[PBEsol] BaLaPSe (No. 160): volume of the conventional unit cell (hexagonal axes, Z = 3) = 368.6 Å³
[r2SCAN+U] manganese chloride (MnCl₂) (No. 2): volume of the conventional unit cell (18 atoms) = 412.9 Å³
[PBE] AgBiO₂ (No. 26): volume of the conventional unit cell = 134.6 Å³, number of atoms in the cell = 8
[PBEsol] Cu₃Mg₂S₄Te (No. 160): volume of the conventional unit cell (hexagonal axes) = 612.2 Å³, number of formula units Z = 3
[PBE] austenite (iron) (remark: not the ground state; doubtful: the run may have ended in a false, metastable or unconverged electronic or spin state): volume of the conventional unit cell (4 atoms) = 42.28 Å³
[r2SCAN] W6Pb2GeP3 (Cmm2): volume of the conventional unit cell (Z = 2) = 405.0 Å³
[PBEsol] Hg₄MgSSe₄ (No. 44): volume of the conventional unit cell = 552.7 Å³, number of formula units Z = 2
[LDA] O₃SrZn₂ (No. 71): volume of the conventional unit cell = 142.0 Å³, number of atoms in the cell = 12
[r2SCAN+D4] Ti2O3(CNO)2 (P-1): volume of the conventional unit cell (11 atoms) = 144.3 Å³, volume per atom = 13.12 Å³
[mBEEF] Nb₃Rh (No. 223): volume of the conventional unit cell (8 atoms) = 133.7 Å³
[rev-vdW-DF2] Li2MgZnF6 (P4/mmm): volume of the conventional unit cell = 122.8 Å³, number of formula units Z = 1, volume per atom = 12.28 Å³
[HSE06] GeNiZr (No. 62): volume of the conventional unit cell (12 atoms) = 185.5 Å³
[r2SCAN] In2SeS (P2/m) (remark: doubtful: it relaxed to a cell whose proportions differ from the given one's by over 8%): volume of the conventional unit cell = 210.2 Å³, number of formula units Z = 2
[rev-vdW-DF2] AlCuLiSc (No. 216): volume of the conventional unit cell = 242.5 Å³, number of atoms in the cell = 16
[HSE06] CsYbSe2 (P63/mmc): volume of the conventional unit cell (8 atoms) = 250.3 Å³
[r2SCAN] AlNiSb (No. 216): volume of the conventional unit cell = 206.9 Å³, number of formula units Z = 4